## CaTi2N2 [I4/mmm]
r2SCAN results
cell volume: 140.0 Å³
number of atoms in the cell: 10

## GaBi [R-3m]
LDA results
unit-cell volume (hexagonal axes): 148.8 Å³
number of atoms in the cell: 6

## MgCd7SSe7 [P3m1]
PET-OMAD-S (machine-learned potential) results
unit cell volume: 439.5 Å³
number of atoms in the cell: 16

## Ag3 Br5 K2 [C2/m]
PBEsol results
cell volume (Z = 2): 560.0 Å³